First-principles data

Crystal, Symmetry, System, Functional, Result
Ta3SiN4, Pm-3m, -, DFT-r2SCAN, density 12.29 g cm⁻³; energy relative to competing phases 782 meV/atom; atomisation energy per atom 6.49 eV atom⁻¹; density of states at the Fermi level 0.37 per eV per atom
MnRhPtCu, No. 47, -, DFT-r2SCAN, size of the spin moment per manganese atom with spin-orbit interaction included 3.86 μ_B
BaSr₂FeO₅(011) surface, No. 71, "top layer a half-occupied layer of Ba, then O", DFT-r2SCAN, surface energy 0.78 J/m²
YTiAs₂, No. 166, -, DFT-r2SCAN, cell volume per atom 20.7 A^3/atom
NbAsTe, Immm, -, DFT-HSE06, calculated band gap 0.00 eV
C₁₄H₃₈N₄NiO₁₀, No. 2, -, r²SCAN+rVV10 shifted to the HSE06 gap, long-wavelength limit of the optical refractive index n∞ 1.58; electronic part of the relative permittivity (εel) 2.51; RI at 589 nm 1.60; birefringence in the long-wavelength limit 0.125; birefringence value (Δn) at λ = 589 nm 0.137; Abbe coefficient 50
Ca₂Pd₃Sb₄, No. 139, -, DFT-r2SCAN, density 6.96 g cm⁻³; energy relative to competing phases 20 meV/atom; atomisation energy per atom 3.73 eV atom⁻¹; density of states at the Fermi level 0.41 per eV per atom
MgMnCr₄Se₈, No. 216, -, B3PW91, magnetic moment per atom 1.21 μ_B/atom
Ba₄Bi₂S, No. 12, -, r²SCAN+rVV10, ΔEf -1.45 eV atom⁻¹
FePdCu2, P4mm, -, DFT (LDA), magnetic moment per atom 0.73 μ_B/atom
Sc₅Ge₂Te₂(100) surface, No. 64, "top layer Te, then 2 Sc", DFT-r2SCAN, site-projected magnetic moment of the outermost Sc atoms 0.28 μ_B
Ca₃AgAl₃Sn₂, No. 189, -, DFT-r2SCAN, number of 5p electrons per tin atom in filled states 3.6; Sn 5p-band center vs. EF (occupied states) -2.31 eV